First-principles data

VMoRh6 (P4/mmm)
functional: r2SCAN
mean Bader atomic volume of vanadium: 9.3 Å3
mean Bader atomic volume of molybdenum: 12.4 Å3
mean Bader atomic volume of rhodium: 14.7 Å3

NiPtF6 (P-31c)
functional: r2SCAN+U
Curie temperature T_C: 9.7 K
magnetic transition temperature (MFA): 11 K
Weiss constant θ: 11 K
spin-wave bandwidth: 4.9 meV
spin-wave stiffness coefficient: 19 meV Å²
micromagnetic exchange constant: 0.16 pJ/m
experiment: NiPtF6 (LiSbF6 type, R-3): Curie-Weiss temperature 4 K; NiPtF6 (R-3): Curie temperature 8 K